BaSrRu2O6 in Imm2; PBEsol; cell volume V 245.9 Å³; number of formula units Z 2
HfZr2 in P6/mmm; r2SCAN+SOC; cell volume V 67.85 Å³; number of formula units Z 1
Rb2K2Ge9 in I4mm; r2SCANh; cell volume V 832.0 Å³; number of atoms in the cell 26; volume per atom 32.00 Å³
Pb3MgSeTe3 in Amm2; PET-OMAD-S (machine-learned potential); cell volume V (16 atoms) 491.7 Å³
Laves phase CsBi2 in Fd-3m; vdW-DF-cx; cell volume V 890.4 Å³; number of atoms in the cell 24; volume per atom 37.10 Å³
TcAlGe in I4mm; r2SCAN; cell volume V (Z = 2) 84.66 Å³
Ba2Cu2CoO2S2 in I4/mmm; r2SCAN; cell volume V (18 atoms) 310.7 Å³
vacancy-ordered double perovskite Cs2SnBr6; PET-OMat-S (machine-learned potential); cell volume V 1434 Å³; number of atoms in the cell 36